[r²SCAN] SmNiGe (Pnma): nickel electric field gradient (Vzz) = 2.94 ×10²¹ V/m², EFG asymmetry parameter η at the Ni site = 0.91, size of the Ni NMR quadrupolar coupling CQ = 11.5 MHz, highest Ni NQR frequency = 6.49 MHz, germanium electric field gradient (Vzz) = 5.87 ×10²¹ V/m², EFG asymmetry parameter η at the Ge site = 0.27
[r²SCAN] monoclinic Pd3SnSb (Cm, #8): tin electric field gradient (Vzz) = 29.4 ×10²¹ V/m², EFG asymmetry parameter η at the Sn site = 0.15, antimony electric field gradient (Vzz) = 9.81 ×10²¹ V/m², EFG asymmetry parameter η at the Sb site = 0.24, size of the Sb NMR quadrupolar coupling CQ = 129 MHz, highest Sb NQR frequency = 38.2 MHz
[r²SCAN+rVV10] rhombohedral BaHgGa2Br8 (R-3, #148): barium electric field gradient (Vzz) = 0.31 ×10²¹ V/m², EFG asymmetry parameter η at the Ba site = 0.00, size of the Ba NMR quadrupolar coupling CQ = 1.75 MHz, highest Ba NQR frequency = 0.875 MHz, gallium electric field gradient (Vzz) = -5.26 ×10²¹ V/m², EFG asymmetry parameter η at the Ga site = 0.00
[r²SCAN+rVV10] monoclinic K3Y2ScSe6 (C2/m, #12): yttrium electric field gradient (Vzz) = 1.35 ×10²¹ V/m², EFG asymmetry parameter η at the Y site = 0.02, scandium electric field gradient (Vzz) = 0.065 ×10²¹ V/m², EFG asymmetry parameter η at the Sc site = 0.49, size of the Sc NMR quadrupolar coupling CQ = 0.344 MHz, highest Sc NQR frequency = 0.072 MHz
[r²SCAN] tetragonal Nb2RhSi2 (P4/mbm, #127): silicon electric field gradient (Vzz) = 1.85 ×10²¹ V/m², EFG asymmetry parameter η at the Si site = 0.63
[r²SCAN] rhombohedral ZnBeSe2 (R3m, #160): zinc electric field gradient (Vzz) = -0.23 ×10²¹ V/m², EFG asymmetry parameter η at the Zn site = 0.00, size of the Zn NMR quadrupolar coupling CQ = 0.667 MHz, highest Zn NQR frequency = 0.200 MHz, beryllium electric field gradient (Vzz) = -0.066 ×10²¹ V/m², EFG asymmetry parameter η at the Be site = 0.00
[r²SCAN+rVV10] monoclinic RbCuTeSe3 (P21/m, #11): rubidium electric field gradient (Vzz) = -3.17 ×10²¹ V/m², EFG asymmetry parameter η at the Rb site = 0.92, size of the Rb NMR quadrupolar coupling CQ = 10.2 MHz, highest Rb NQR frequency = 5.79 MHz, copper electric field gradient (Vzz) = -2.28 ×10²¹ V/m², EFG asymmetry parameter η at the Cu site = 0.46
[r²SCAN] monoclinic Ba2AgSn (P21/m, #11): silver electric field gradient (Vzz) = 14.6 ×10²¹ V/m², EFG asymmetry parameter η at the Ag site = 0.84, tin electric field gradient (Vzz) = -7.82 ×10²¹ V/m², EFG asymmetry parameter η at the Sn site = 0.31
[r²SCAN] orthorhombic Ta5Ru6Rh (Immm, #71): rhodium electric field gradient (Vzz) = -3.76 ×10²¹ V/m², EFG asymmetry parameter η at the Rh site = 0.11
[r²SCAN] trigonal Cs3Er(AsO4)2 (P-3m1, #164): arsenic electric field gradient (Vzz) = -5.14 ×10²¹ V/m², EFG asymmetry parameter η at the As site = 0.00, size of the As NMR quadrupolar coupling CQ = 38.7 MHz, highest As NQR frequency = 19.3 MHz
[r²SCAN] orthorhombic Sr2TcO3N (Cmcm, #63): strontium electric field gradient (Vzz) = -4.34 ×10²¹ V/m², EFG asymmetry parameter η at the Sr site = 0.13, size of the Sr NMR quadrupolar coupling CQ = 32.0 MHz, highest Sr NQR frequency = 5.32 MHz, technetium electric field gradient (Vzz) = -9.26 ×10²¹ V/m², EFG asymmetry parameter η at the Tc site = 0.43
[r²SCAN+U] rhombohedral BaNp6F25 (R-3m, #166): barium electric field gradient (Vzz) = 4.54 ×10²¹ V/m², EFG asymmetry parameter η at the Ba site = 0.00, size of the Ba NMR quadrupolar coupling CQ = 25.9 MHz, highest Ba NQR frequency = 13.0 MHz
[r²SCAN] La3RhAl3Ge2 (P-62m): lanthanum electric field gradient (Vzz) = -3.64 ×10²¹ V/m², EFG asymmetry parameter η at the La site = 0.46, size of the La NMR quadrupolar coupling CQ = 18.2 MHz, highest La NQR frequency = 3.81 MHz, rhodium electric field gradient (Vzz) = 2.44 ×10²¹ V/m², EFG asymmetry parameter η at the Rh site = 0.00
[r²SCAN] orthorhombic Ti4Cr2Si5 (Ibam, #72): chromium electric field gradient (Vzz) = 3.49 ×10²¹ V/m², EFG asymmetry parameter η at the Cr site = 0.60, size of the Cr NMR quadrupolar coupling CQ = 12.7 MHz, highest Cr NQR frequency = 6.70 MHz
[r²SCAN] NiPdAuIn (Pmmm): nickel electric field gradient (Vzz) = -3.05 ×10²¹ V/m², EFG asymmetry parameter η at the Ni site = 0.16, size of the Ni NMR quadrupolar coupling CQ = 11.9 MHz, highest Ni NQR frequency = 6.00 MHz, palladium electric field gradient (Vzz) = -7.00 ×10²¹ V/m², EFG asymmetry parameter η at the Pd site = 0.05
[r²SCAN] orthorhombic Sc11Mg9Zn4 (Cmmm, #65): zinc electric field gradient (Vzz) = -1.92 ×10²¹ V/m², EFG asymmetry parameter η at the Zn site = 0.58, size of the Zn NMR quadrupolar coupling CQ = 5.65 MHz, highest Zn NQR frequency = 1.60 MHz
[r²SCAN] hexagonal EuAlSn (P63/mmc, #194): aluminum electric field gradient (Vzz) = 1.08 ×10²¹ V/m², EFG asymmetry parameter η at the Al site = 0.00, size of the Al NMR quadrupolar coupling CQ = 3.81 MHz, highest Al NQR frequency = 1.14 MHz, tin electric field gradient (Vzz) = -7.97 ×10²¹ V/m², EFG asymmetry parameter η at the Sn site = 0.00
[r²SCAN] tetragonal Li2CaPaS4 (I-4m2, #119): calcium electric field gradient (Vzz) = 0.66 ×10²¹ V/m², EFG asymmetry parameter η at the Ca site = 0.00, size of the Ca NMR quadrupolar coupling CQ = 0.650 MHz, highest Ca NQR frequency = 0.139 MHz
[r²SCAN] monoclinic Ag2InF6 (P21/c, #14): silver electric field gradient (Vzz) = -9.98 ×10²¹ V/m², EFG asymmetry parameter η at the Ag site = 0.54, indium electric field gradient (Vzz) = -6.33 ×10²¹ V/m², EFG asymmetry parameter η at the In site = 0.75, size of the In NMR quadrupolar coupling CQ = 118 MHz, highest In NQR frequency = 18.8 MHz
[r²SCAN] C54 TiSi2 (Fddd): titanium electric field gradient (Vzz) = 1.49 ×10²¹ V/m², EFG asymmetry parameter η at the Ti site = 0.20, size of the Ti NMR quadrupolar coupling CQ = 8.89 MHz, highest Ti NQR frequency = 1.90 MHz, silicon electric field gradient (Vzz) = -3.35 ×10²¹ V/m², EFG asymmetry parameter η at the Si site = 0.13
[r²SCAN] Ag9AlS6 (P1): aluminum electric field gradient (Vzz) = 0.84 ×10²¹ V/m², EFG asymmetry parameter η at the Al site = 0.35, size of the Al NMR quadrupolar coupling CQ = 2.99 MHz, highest Al NQR frequency = 0.876 MHz
[r²SCAN] hexagonal Y2Co2Te (P63/mmc, #194): tellurium electric field gradient (Vzz) = 8.23 ×10²¹ V/m², EFG asymmetry parameter η at the Te site = 0.00
[r²SCAN+rVV10] rhombohedral C21H30AgF6Sb (R3, #146): silver electric field gradient (Vzz) = 15.5 ×10²¹ V/m², EFG asymmetry parameter η at the Ag site = 0.00, antimony electric field gradient (Vzz) = -0.27 ×10²¹ V/m², EFG asymmetry parameter η at the Sb site = 0.00, size of the Sb NMR quadrupolar coupling CQ = 3.60 MHz, highest Sb NQR frequency = 1.08 MHz
[r²SCAN+rVV10] orthorhombic Ag2BiInS4 (Pmn21, #31): indium electric field gradient (Vzz) = -6.20 ×10²¹ V/m², EFG asymmetry parameter η at the In site = 0.62, size of the In NMR quadrupolar coupling CQ = 116 MHz, highest In NQR frequency = 18.7 MHz